Simulation summary

* Rh2CuZn (space group C2/m): DFT (r2SCAN) (ρλ)_max (worst transport axis) 11.5 ×10⁻¹⁶ Ω m²
* NiRh6Ir2 (space group P-1): DFT (r2SCAN) abs(m_spin) on Ni (SOC) 0.85 μB, net spin magnetisation including spin-orbit coupling 2.40 μB per formula unit
* Sr4Li3AgAs4 (space group Imm2): PET-MAD-S 1.6 (machine-learned potential) Debye temperature ΘD from the average sound velocity 319.8 K
* GaAl2BN4 (space group Pm): optPBE-vdW lowest Γ-point phonon frequency excluding acoustic modes (imaginary reported as negative) 161.4 1/cm
* CaTaIr (space group P4/nmm): DFT (r2SCAN) (ρλ)_max (worst transport axis) 62.6 ×10⁻¹⁶ Ω m²
* Au2Sn (space group I4/mmm), (101)-oriented surface, 17.0 Å thick film: DFT (LDA) average DOS within approximately ±0.2 eV of the Fermi level 0.343 states/eV per atom
* Nb2CSe2 (space group P-3m1), 2D sheet, 2-layer slab: LDA (VWN) calculated energy band gap 0.00 eV
* LiPdIO6 (space group P-31c): r²SCAN shifted to the HSE06 gap threshold energy for direct absorption of 1 per micrometer 3.44 eV, calculated absorption onset energy minus bandgap 0.06 eV, threshold energy for direct absorption of 10 per micrometer 3.72 eV, optical absorption coefficient for vertical transitions at a wavelength of 589 nm 0.00 per μm, theoretical maximum power conversion efficiency of a 0.5 μm thick solar cell from direct absorption 1.5 %
* V8N (space group P42/mnm), (100)-oriented surface, top layer V, then V and 2 V: DFT (r2SCAN) surface formation energy 2.93 J m-2
* C19H7BF10O (space group P-1): r²SCAN+rVV10 B-site Vzz 3.35 ×10²¹ V/m², EFG asymmetry parameter η at the B site 0.19, absolute value of the nuclear quadrupole coupling constant of boron 3.29 MHz, highest NQR transition frequency for B 1.65 MHz, O-site Vzz 13.7 ×10²¹ V/m², EFG asymmetry parameter η at the O site 0.24
* Co2Ni2GaHg3 (space group Fmmm): rev-vdW-DF2 (remark: doubtful: it includes the strain energy of another functional's geometry) mixing energy relative to CoNiGa2 and CoNiHg2 in the P4/mmm structure 49.80 meV per atom
* Sc4Ir2CuZn (space group R-3m): DFT (r2SCAN) lightness (L*) 67, colour parameter a* 5, CIELAB yellow-blue coordinate b* 1, C* value in CIELAB color space 6